{"compound": "MgPdGa3", "space_group": "P21/c", "method": "r²SCAN", "D(EF) [per eV per atom]": 0.30}
{"compound": "monoclinic Mg₈IrCu₂", "space_group": "C2/m", "method": "r²SCAN", "D(EF) [per eV per atom]": 0.34}
{"compound": "MgPt2B", "space_group": "P6222", "method": "r²SCAN", "D(EF) [per eV per atom]": 0.38}
{"compound": "La2TaRh3As4", "space_group": "P-4m2", "method": "r²SCAN", "D(EF) [per eV per atom]": 0.39}
{"compound": "tetragonal ZnGa₂Al₉", "space_group": "P4/mmm", "method": "r²SCAN", "D(EF) [per eV per atom]": 0.34}
{"compound": "orthorhombic Sr₂Ga₂Sn₃", "space_group": "Cmcm", "method": "r²SCAN", "D(EF) [per eV per atom]": 0.43}
{"compound": "orthorhombic Tl₂AgCuBr₅", "space_group": "Cmc2₁", "method": "r²SCAN+U+rVV10", "D(EF) [per eV per atom]": 0.54}
{"compound": "monoclinic SrPt₄Sb₆", "space_group": "C2/c", "method": "r²SCAN", "D(EF) [per eV per atom]": 0.009}
{"compound": "triclinic Ag₃Zn₂Al₂", "space_group": "P1̄", "method": "r²SCAN", "D(EF) [per eV per atom]": 0.27}
{"compound": "monoclinic Ca₃Ni₂Sn₃", "space_group": "C2/m", "method": "r²SCAN", "D(EF) [per eV per atom]": 0.56}
{"compound": "hexagonal Sc₆MgTe₂", "space_group": "P6̄2m", "method": "r²SCAN", "D(EF) [per eV per atom]": 0.82}
{"compound": "triclinic V₆WCr₂", "space_group": "P1̄", "method": "r²SCAN", "D(EF) [per eV per atom]": 1.02}
{"compound": "ZrTiN", "space_group": "C2/m", "method": "r²SCAN", "D(EF) [per eV per atom]": 0.69}
{"compound": "La3Pd7As4", "space_group": "C2/m", "method": "r²SCAN", "D(EF) [per eV per atom]": 0.30}
{"compound": "tetragonal TaNb₉", "space_group": "P4/mmm", "method": "r²SCAN", "D(EF) [per eV per atom]": 1.38}
{"compound": "monoclinic MgCo₄Ga₁₁", "space_group": "P2/m", "method": "r²SCAN", "D(EF) [per eV per atom]": 0.31}
{"compound": "SrCaMg6", "space_group": "Amm2", "method": "r²SCAN", "D(EF) [per eV per atom]": 0.59}
{"compound": "orthorhombic Zr₂Co₃Ge₄", "space_group": "Cmce", "method": "r²SCAN", "D(EF) [per eV per atom]": 0.54}
{"compound": "monoclinic Ba₈IrPt₂", "space_group": "C2/m", "method": "r²SCAN", "D(EF) [per eV per atom]": 0.66}
{"compound": "tetragonal Ca₁₀Si₆F", "space_group": "I4̄2m", "method": "r²SCAN", "D(EF) [per eV per atom]": 0.57}
{"compound": "NiZn2In", "space_group": "Cmcm", "method": "r²SCAN", "D(EF) [per eV per atom]": 0.29}
{"compound": "Ca2AgGa12", "space_group": "P4/nbm", "method": "r²SCAN", "D(EF) [per eV per atom]": 0.22}
{"compound": "RbLiTlSe2", "space_group": "C2/m", "method": "r²SCAN+rVV10", "D(EF) [per eV per atom]": 0.096}
{"compound": "orthorhombic ErAlGe", "space_group": "Cmcm", "method": "r²SCAN", "D(EF) [per eV per atom]": 0.25}
{"compound": "Sc4SbSe2S", "space_group": "P2/m", "method": "r²SCAN", "D(EF) [per eV per atom]": 0.50}
{"compound": "Mg2Ni3In2", "space_group": "R3m", "method": "r²SCAN", "D(EF) [per eV per atom]": 0.33}
{"compound": "Zr5Co2Ga", "space_group": "I4/mcm", "method": "r²SCAN", "D(EF) [per eV per atom]": 0.83}
{"compound": "tetragonal TaCr₃Pt₁₂", "space_group": "P4/mmm", "method": "r²SCAN", "D(EF) [per eV per atom]": 1.05}
{"compound": "trigonal MgIrZnSi", "space_group": "P3̄m1", "method": "r²SCAN", "D(EF) [per eV per atom]": 0.16}
{"compound": "hexagonal Ba₃In₂Al₃", "space_group": "P6₃/mmc", "method": "r²SCAN", "D(EF) [per eV per atom]": 0.41}
{"compound": "CaTiRuO6", "space_group": "P-3", "method": "r²SCAN", "D(EF) [per eV per atom]": 0.46}
{"compound": "Ag2NiCr2Se6", "space_group": "C2/m", "method": "r²SCAN", "D(EF) [per eV per atom]": 0.14}